formula; symmetry; functional; formation energy [eV per atom]
C5H4Br13Cu5N; P-1; r2SCAN+rVV10; -0.2